Simulation summary

## Na3NiF6 (P-1, #2)
r2SCAN+U results
volumetric mass density: 3.32 g/cc

## Lu2Te5O13 (P-1, #2)
r2SCAN+D4 results
volumetric mass density: 6.71 g/cc
energy relative to competing phases: -2 meV per atom

## hexagonal BN, +3% biaxial strain in the (0001) plane
LDA results
strain energy Es: 51.42 meV per atom
average in-plane stress (tensile positive): 29.45 GPa

## MnP-type RhSi, wavelength: 800, thickness: 10
PBEsol results
CIELAB chroma: 4
solar absorption efficiency of a flat surface: 55 %
light transmittance τv of a layer of thickness 10 nm under daylight illumination: 22 %
energy width of the hyperbolic regime: 0.19 eV
polarization contrast in reflectance at 800 nm: 8 points